DFT results

## Nb2CTeSe [No. 156]
r2SCAN+rVV10 results
Nb–C nearest-neighbor distance: 2.24 angstrom
Nb–Se nearest-neighbor distance: 2.62 angstrom
Nb–Te nearest-neighbor distance: 2.84 angstrom

## Nd2As4O9 [P-1]
r2SCAN results
O a-axis RMS displacement at 298 K: 0.139 angstrom
u_rms(O) along b at 298 K: 0.103 angstrom
rms displacement of O along c at 298 K: 0.153 angstrom

## Mo2CrRuN4 [P3m1]
r2SCAN results
mean density of states in a window of roughly ±0.4 eV centred on E_F: 0.628 states/eV per atom

## Fm-3m PaN(100) on I4/mmm CaO2(001)
r2SCAN+rVV10 with HSE06 band edges results
remark: this method failed a lab check: a barrier's change between two metals on one substrate
n-type SBH: 3.02 eV
p-type SBH: 2.09 eV